DFT results

DFT (r2SCAN) run on LaZr2Ir2 (I4/mmm), neutral La-on-Zr antisite, 25-atom cell, from the pure elements finished: E_f = 1.3 eV
MACE-MPA-0 (machine-learned potential) run on BaRh2P2 (No. 139), V_Ba^{0} defect, 25 atoms per supercell, pure elements as reference finished: E_f = 2.6 eV
DFT-LDA run on ordered CdSe0.25Te0.75 (No. 7), V_Cd^{0} defect (site 1 of 4), 32 atoms per supercell, pure elements as reference (remark: doubtful: it includes the strain energy of another functional's geometry) finished: E_f = 2.7 eV
r²SCAN+rVV10 run on SnSi8C (P1), neutral Sn interstitial, 30-atom cell, from the pure elements finished: E_f = 2.4 eV